Computed values

| Crystal | Symmetry | Theory | Result |
|---|---|---|---|
| tetragonal CaPd9In2 | P4/mmm, No. 123 | DFT-r2SCAN | V_zz(Ca) 0.02 ×10²¹ V/m²; V_zz(In) -0.97 ×10²¹ V/m²; asymmetry parameter η of the In EFG tensor 0.00; In quadrupolar coupling magnitude 18.2 MHz; highest NQR transition frequency for In 3.03 MHz |
| orthorhombic CoZnIn | Pmmm, No. 47 | DFT-r2SCAN | V_zz(Co) 4.24 ×10²¹ V/m²; asymmetry parameter η of the Co EFG tensor 0.84; Co quadrupolar coupling magnitude 43.1 MHz; highest NQR transition frequency for Co 8.53 MHz; V_zz(Zn) 9.51 ×10²¹ V/m²; asymmetry parameter η of the Zn EFG tensor 0.56 |
| UMoB4 | Pbam | DFT-r2SCAN | V_zz(Mo) 2.43 ×10²¹ V/m²; asymmetry parameter η of the Mo EFG tensor 0.88; Mo quadrupolar coupling magnitude 1.30 MHz; highest NQR transition frequency for Mo 0.349 MHz |
| tetragonal Y2PdPt | P4/mmm, No. 123 | DFT-r2SCAN | V_zz(Y) 1.73 ×10²¹ V/m²; asymmetry parameter η of the Y EFG tensor 0.62; asymmetry parameter η of the Pd EFG tensor 0.00 |
| FeAuF6 | R-3 | r2SCAN+U | V_zz(Fe) -0.61 ×10²¹ V/m²; asymmetry parameter η of the Fe EFG tensor 0.00; V_zz(F) 17.0 ×10²¹ V/m²; asymmetry parameter η of the F EFG tensor 0.24 |
| HfIrGa2 | Cmcm | DFT-r2SCAN | V_zz(Hf) -19.3 ×10²¹ V/m²; V_zz(Ga) 3.83 ×10²¹ V/m²; asymmetry parameter η of the Ga EFG tensor 0.14 |
| tetragonal Sr2ZrTiO6 | I4/m, No. 87 | DFT-r2SCAN | V_zz(Sr) -4.63 ×10²¹ V/m²; asymmetry parameter η of the Sr EFG tensor 0.00; Sr quadrupolar coupling magnitude 34.2 MHz; highest NQR transition frequency for Sr 5.69 MHz; V_zz(Zr) 0.30 ×10²¹ V/m²; asymmetry parameter η of the Zr EFG tensor 0.00 |
| rhombohedral YSbSe3 | R-3, No. 148 | r2SCAN+rVV10 | V_zz(Y) 1.17 ×10²¹ V/m²; asymmetry parameter η of the Y EFG tensor 0.00; V_zz(Sb) -0.76 ×10²¹ V/m²; asymmetry parameter η of the Sb EFG tensor 0.00; Sb quadrupolar coupling magnitude 9.91 MHz; highest NQR transition frequency for Sb 2.97 MHz |
| orthorhombic Y2NiIrAl | Imm2, No. 44 | DFT-r2SCAN | V_zz(Al) 3.31 ×10²¹ V/m²; asymmetry parameter η of the Al EFG tensor 0.61; Al quadrupolar coupling magnitude 11.7 MHz; highest NQR transition frequency for Al 3.31 MHz |
| monoclinic BeInF5 | C2/c, No. 15 | DFT-r2SCAN | V_zz(Be) -0.066 ×10²¹ V/m²; asymmetry parameter η of the Be EFG tensor 0.60; Be quadrupolar coupling magnitude 0.084 MHz; highest NQR transition frequency for Be 0.044 MHz; V_zz(In) 2.60 ×10²¹ V/m²; asymmetry parameter η of the In EFG tensor 0.65 |
| Mn2Ta2O7 | C2/m | r2SCAN+U | V_zz(Mn) -3.06 ×10²¹ V/m²; asymmetry parameter η of the Mn EFG tensor 0.63; Mn quadrupolar coupling magnitude 24.4 MHz; highest NQR transition frequency for Mn 6.87 MHz; V_zz(Ta) -6.00 ×10²¹ V/m²; asymmetry parameter η of the Ta EFG tensor 1 |
| orthorhombic Sr2NiZnGa2 | Ibam, No. 72 | DFT-r2SCAN | V_zz(Sr) 1.61 ×10²¹ V/m²; asymmetry parameter η of the Sr EFG tensor 0.09; Sr quadrupolar coupling magnitude 11.9 MHz; highest NQR transition frequency for Sr 1.98 MHz; V_zz(Zn) -0.66 ×10²¹ V/m²; asymmetry parameter η of the Zn EFG tensor 0.26 |
| tetragonal AgAlGeTe4 | I-4, No. 82 | r2SCAN+rVV10 | V_zz(Ag) 1.71 ×10²¹ V/m²; asymmetry parameter η of the Ag EFG tensor 0.00; V_zz(Al) 0.66 ×10²¹ V/m²; asymmetry parameter η of the Al EFG tensor 0.00; Al quadrupolar coupling magnitude 2.36 MHz; highest NQR transition frequency for Al 0.707 MHz |
| orthorhombic La2Ru5B4 | Fmmm, No. 69 | DFT-r2SCAN | V_zz(La) -22.1 ×10²¹ V/m²; asymmetry parameter η of the La EFG tensor 0.82; La quadrupolar coupling magnitude 110 MHz; highest NQR transition frequency for La 21.9 MHz; V_zz(B) 0.85 ×10²¹ V/m²; asymmetry parameter η of the B EFG tensor 0.30 |
| hexagonal LaAg2Al | P63/mmc, No. 194 | DFT-r2SCAN | V_zz(La) -2.44 ×10²¹ V/m²; asymmetry parameter η of the La EFG tensor 0.00; La quadrupolar coupling magnitude 12.2 MHz; highest NQR transition frequency for La 2.61 MHz; V_zz(Ag) 9.00 ×10²¹ V/m²; asymmetry parameter η of the Ag EFG tensor 0.00 |
| CoRh2Te2 | Ibam | DFT-r2SCAN | V_zz(Te) 5.61 ×10²¹ V/m²; asymmetry parameter η of the Te EFG tensor 0.39 |
| trigonal EuPdSbO6 | P-31c, No. 163 | DFT-r2SCAN | V_zz(Sb) 5.19 ×10²¹ V/m²; asymmetry parameter η of the Sb EFG tensor 0.09; Sb quadrupolar coupling magnitude 68.2 MHz; highest NQR transition frequency for Sb 20.4 MHz; V_zz(O) -11.8 ×10²¹ V/m²; asymmetry parameter η of the O EFG tensor 0.65 |
| monoclinic Ba6TeSe2S3 | C2/m, No. 12 | r2SCAN+rVV10 | V_zz(Te) 1.58 ×10²¹ V/m²; asymmetry parameter η of the Te EFG tensor 0.88; V_zz(Se) 1.36 ×10²¹ V/m²; asymmetry parameter η of the Se EFG tensor 0.36 |
| BiFeTaO6 | P42nm | r2SCAN+U | V_zz(Bi) 12.6 ×10²¹ V/m²; asymmetry parameter η of the Bi EFG tensor 0.80; Bi quadrupolar coupling magnitude 129 MHz; highest NQR transition frequency for Bi 20.3 MHz; V_zz(Fe) 2.15 ×10²¹ V/m²; asymmetry parameter η of the Fe EFG tensor 0.69 |
| cubic Hf6Al6N | Fd-3m, No. 227 | DFT-r2SCAN | V_zz(Hf) -8.17 ×10²¹ V/m²; asymmetry parameter η of the Hf EFG tensor 0.20; Hf quadrupolar coupling magnitude 666 MHz; highest NQR transition frequency for Hf 142 MHz; V_zz(N) 0.00 ×10²¹ V/m² |
| MgZr2Nb | P4/mmm | DFT-r2SCAN | V_zz(Mg) -0.45 ×10²¹ V/m²; asymmetry parameter η of the Mg EFG tensor 0.00; Mg quadrupolar coupling magnitude 2.15 MHz; highest NQR transition frequency for Mg 0.645 MHz; V_zz(Zr) 4.15 ×10²¹ V/m²; asymmetry parameter η of the Zr EFG tensor 0.00 |
| rhombohedral La2ZnNiO6 | R-3, No. 148 | r2SCAN+U | V_zz(La) 5.84 ×10²¹ V/m²; asymmetry parameter η of the La EFG tensor 0.00; La quadrupolar coupling magnitude 29.1 MHz; highest NQR transition frequency for La 6.23 MHz; V_zz(Zn) 0.60 ×10²¹ V/m²; asymmetry parameter η of the Zn EFG tensor 0.00 |
| tetragonal AgGaSnSe4 | I-4, No. 82 | r2SCAN+rVV10 | V_zz(Ag) 1.76 ×10²¹ V/m²; asymmetry parameter η of the Ag EFG tensor 0.00; V_zz(Ga) 2.24 ×10²¹ V/m²; asymmetry parameter η of the Ga EFG tensor 0.00; Ga quadrupolar coupling magnitude 9.26 MHz; highest NQR transition frequency for Ga 4.63 MHz |
| monoclinic TlMgTiCl6 | Cc, No. 9 | r2SCAN+U+rVV10 | V_zz(Tl) -5.18 ×10²¹ V/m²; asymmetry parameter η of the Tl EFG tensor 0.11; V_zz(Mg) 0.106 ×10²¹ V/m²; asymmetry parameter η of the Mg EFG tensor 0.79; Mg quadrupolar coupling magnitude 0.511 MHz; highest NQR transition frequency for Mg 0.140 MHz |